First-principles data

[GGA-PBEsol] Mn2NiAl3 (space group P4/mmm): cell volume (Z = 1) = 74.05 Å³